First-principles data

With r²SCAN+rVV10, we obtain for rhombohedral Bi4 La8 Sb1 Te3 [#166] a mean ε2 over 800–2500 nm (interband only, no Drude term) of 1.1. With r2SCAN, we obtain for hexagonal Al3 Hf3 Pd2 Rh1 [#189] a mean ε2 over 800–2500 nm (interband only, no Drude term) of 26. With r2SCAN, we obtain for La2Cu4Ge3As [P4mm] a mean ε2 over 800–2500 nm (interband only, no Drude term) of 35. Calculations on tetragonal Au1 La1 Sb2 [#139] with r²SCAN+rVV10 yield a mean ε2 over 800–2500 nm (interband only, no Drude term) of 16. Calculations on ThCr2Si2-type BaRh2As2 with r2SCAN yield a mean ε2 over 800–2500 nm (interband only, no Drude term) of 17. With r2SCAN, we obtain for orthorhombic Cu7 S2 Se2 [#65] a mean ε2 over 800–2500 nm (interband only, no Drude term) of 3.1. Calculations on orthorhombic Cu3 Rh1 Sr2 [#69] with r2SCAN yield a mean ε2 over 800–2500 nm (interband only, no Drude term) of 23. With r2SCAN, we obtain for PtAg3Au4 [Immm] a mean ε2 over 800–2500 nm (interband only, no Drude term) of 31. With r2SCAN, we obtain for orthorhombic C2 Re1 Tm2 [#62] a mean ε2 over 800–2500 nm (interband only, no Drude term) of 17. With r2SCAN, we obtain for rhombohedral Ag3 S1 Te1 [#148] a mean ε2 over 800–2500 nm (interband only, no Drude term) of 17. With r2SCAN, we obtain for tetragonal Mn4 Zn5 [#139] a mean ε2 over 800–2500 nm (interband only, no Drude term) of 33. Calculations on monoclinic Cu3 Pd4 Zr2 [#12] with r2SCAN yield a mean ε2 over 800–2500 nm (interband only, no Drude term) of 28. With r2SCAN, we obtain for orthorhombic P1 Pd5 Zn2 [#55] a mean ε2 over 800–2500 nm (interband only, no Drude term) of 42. Calculations on Zr5Sn3O [P63/mcm] with r2SCAN yield a mean ε2 over 800–2500 nm (interband only, no Drude term) of 25. With r2SCAN, we obtain for orthorhombic C2 Ti4 Zn1 [#63] a mean ε2 over 800–2500 nm (interband only, no Drude term) of 28. Calculations on Ti3PtC [R-3c] with r2SCAN yield a mean ε2 over 800–2500 nm (interband only, no Drude term) of 33. With r2SCAN, we obtain for orthorhombic Cu2 Nb1 Pd1 [#59] a mean ε2 over 800–2500 nm (interband only, no Drude term) of 32. With r2SCAN, we obtain for hexagonal Cu3 Ni2 Sc1 [#191] a mean ε2 over 800–2500 nm (interband only, no Drude term) of 41. Calculations on orthorhombic As3 Ba1 Sr1 [#65] with r²SCAN+rVV10 yield a mean ε2 over 800–2500 nm (interband only, no Drude term) of 15.